Computed values

[r2SCAN+rVV10] monoclinic C14H10BrNO2 [Cc]: mh* at 6° from [10−1] = 9.7 m_0
[r2SCAN+rVV10] Pmn21 Ag3PSe4(010) on P4/nmm LaOF(101): work of separation per unit area = 0.57 J/m^2, shortest distance across the interface = 2.30 Å, dipole potential step across the interface = 0.96 eV
[HSE06 + SOC] WO3 [Pm-3m], holes: Seebeck coefficient S at T = 600 K and doping concentration 1e+18 cm⁻³ = 823 uV/K, Seebeck coefficient S at T = 600 K and doping concentration 1e+19 cm⁻³ = 624 uV/K, Seebeck coefficient S at T = 600 K and doping concentration 1e+20 cm⁻³ = 426 uV/K, Seebeck coefficient S at T = 600 K and doping concentration 1e+21 cm⁻³ = 228 uV/K
[r2SCAN] rhombohedral O11 P3 Ru1 Si1 [R-3c]: total magnetic moment per atom = 0.00 μB/atom
[r2SCAN] cubic Sb1 Ti6 Zn1 [Pm-3] (remark: the magnetic order is undecided): maximum magnetic moment on an individual atom = 0.73 Bohr magnetons, saturation magnetization = 0.10 T, abs(P(EF)) = 9 %, energy by which FM order is favored over the best competing order = -8 meV per magnetic atom
[r2SCAN] monoclinic Ag1 O4 Te1 [C2/c]: convex hull distance ΔE_hull = 84 meV atom⁻¹, E_coh = 3.39 eV per atom, calculated density = 6.38 g/cm³, formation energy per atom including spin-orbit coupling = -0.629 eV per atom
[the Bethe-Salpeter equation for an X-ray absorption spectrum (on r2SCAN's bands)] K4Hf2(O2)F10 [C2/m]: BSE absorption cross-section at the first O K-edge peak = 5.97 Mb
[r2SCAN+U] Rb2YNp3O12 [P-1]: E_form = -2.86 eV per atom
[r2SCAN] monoclinic Ag3 In2 Mg4 [C2/m]: small-sphere absorption in water over the 400–700 nm range = 10 μm²/μm³, small-sphere absorption in water over the 700–1350 nm range = 2.2 μm²/μm³
[HSE06] rhombohedral Ni6 Ti7 [R-3m], (10-11) surface plane, t_film = 8.2 Å (remark: doubtful: it includes the strain energy of another functional's geometry): surface energy γ = 2.35 J/m^2
[r2SCAN] Ni3Sn-type Ti3In: electron-phonon coupling strength = 0.31, percentage of the electron-phonon coupling constant λ from the three lowest branches = 19 %, superconducting critical temperature Tc = 0.00 K, Tc (anisotropic) = 0.00 K, Sommerfeld constant γ including the electron-phonon factor (1 + λ) = 8.0 mJ/(K² mol of formula units), electronic density of states N(EF) for both spin directions = 0.64 per eV per atom
[r2SCAN with hybrid band edges] a-Ho2Ti2O7 on 4H-SiC (remark: a learned potential made the glass; 4f levels left out): valence band offset (hole barrier) = 2.104 eV
[LDA] cubic Nb1 Rh1 [Pm-3m]: calculated band-gap energy = 0.00 eV [experiment: Nb1 Rh1 (phase not stated): band gap = 0 eV (a metal, no gap)]
[r2SCAN] rhombohedral K3 O8 Pb1 Rh3 [R-3m]: conduction-band effective mass = 1.50 m_0
[r2SCAN+rVV10] CrMoSe2S2 [P-6m2]: convex hull distance ΔE_hull = 89 meV atom⁻¹, E_coh = 4.31 eV per atom, calculated density = 5.39 g/cm³
[r2SCAN] cubic Cs2 H6 In1 Na1 [Fm-3m], under 4.5 GPa pressure (remark: without LO-TO splitting): highest phonon wavenumber at q = 0 (without LO–TO splitting) = 1469 1/cm